Compound, Method, Result
TiW(110) [bcc (110)] on a BP(110) substrate, r2SCAN+rVV10, shortest distance across 2.25 Å; interface dipole -0.446 eV
TaRuSb(110) on a Cu2O(110) substrate, r2SCAN+rVV10, shortest distance across 2.03 Å
CuAl(10-1) on a TcP3(100) substrate, r2SCAN+rVV10, shortest distance across 2.30 Å; interface dipole -0.56 eV
PdCoO2(01-15) on a hexagonal CdSe(10-10) substrate, r2SCAN+rVV10, shortest distance across 2.26 Å; interface dipole -0.36 eV
Cu(100) on a CaTiO3(010) substrate, r2SCAN+rVV10, shortest distance across 2.04 Å; interface dipole 0.477 eV
Pm-3m CuAu3(110) on I-42d AgAlS2(101), r2SCAN+rVV10, shortest distance across 2.22 Å; interface dipole -0.34 eV
cubic C(100) on a LaOF(001) substrate, r2SCAN+rVV10, shortest distance across 1.50 Å
Fe(110) on a Ba2OTe(001) substrate, r2SCAN+rVV10, shortest distance across 2.88 Å; interface dipole 3.06 eV
"Cu3NbS4(110) on a hexagonal GaN(10-10) substrate, coincidence cell 2", r2SCAN+rVV10, shortest distance across 1.87 Å
HfW2(100) on a MgS(100) substrate, r2SCAN+rVV10, shortest distance across 2.57 Å; interface dipole 1.08 eV
"TiTe2(0001) on a ZrSi2(010) substrate, coincidence cell 2", r2SCAN+rVV10, shortest distance across 2.87 Å; contact potential 1.60 eV
Pn-3m SiC2N4(100) on I4/mmm Ba2SnO4(001), r2SCAN+rVV10, shortest distance across 1.31 Å